DFT results

| Formula | Space group | Theory | Result |
|---|---|---|---|
| MgHg5SSe5 | Cm | N12 | conventional cell volume (24 atoms) 639.1 Å³ |
| Sr-Mg-Pd compound Sr<sub>2</sub>MgPd<sub>2</sub> | Fdd2 | r²SCAN | conventional cell volume 1035 Å³; number of atoms in the cell 40 |
| Ti<sub>3</sub>Ta<sub>2</sub>C<sub>2</sub>N<sub>3</sub> | P-6m2 | r²SCAN | conventional cell volume 105.5 Å³; number of formula units Z 1 |
| wurtzite MgTe | - | GGA-PBEsol | conventional cell volume 133.7 Å³; number of formula units Z 2 |
| lanthanum aluminum nitride (LaAlN<sub>2</sub>) | P2<sub>1</sub>/c | r2SCAN+rVV10 | conventional cell volume (Z = 4) 233.3 Å³; volume per atom 14.58 Å³ |
| Na-Zn-Sn compound Na<sub>6</sub>ZnSn<sub>2</sub> | C2/m | GGA-PBEsol | conventional cell volume 494.7 Å³; number of atoms in the cell 18 |
| hafnium niobium silicide (Hf<sub>2</sub>Nb<sub>3</sub>Si<sub>4</sub>) | Pnma | r²SCAN | conventional cell volume (Z = 4) 591.1 Å³ |
| silver copper sulfide (AgCuS) | Cmcm | PET-MAD-S 1.6 (machine-learned potential) | conventional cell volume (Z = 4) 216.6 Å³ |
| K2Cd(CN)4 | Fd-3m | revPBE+D3 | conventional cell volume (Z = 8) 2220 Å³; volume per atom 25.23 Å³ |
| manganese hafnium antimonide (MnHfSb<sub>2</sub>) | P-3m1 | GGA-PBEsol | conventional cell volume (Z = 1) 85.40 Å³ |
| zinc lead oxide (ZnPb<sub>3</sub>O<sub>4</sub>) | Amm2 | MACE-MPA-0 (machine-learned potential) | conventional cell volume (Z = 2) 322.8 Å³ |
| B2 PdSc | - | SCAN | conventional cell volume 35.18 Å³; number of atoms in the cell 2 |